First-principles data

When LaNiAu (space group C2/m) is calculated with DFT-r2SCAN, the incompressibility is 87 GPa.